| crystal | space group | theory | cell volume V [Å³] | number of formula units Z | volume per atom [Å³] |
|---|---|---|---|---|---|
| Nb1 Ta3 W4 | P4/mmm, tetragonal | hybrid DFT (HSE06) | 134.0 | 1 | 16.75 |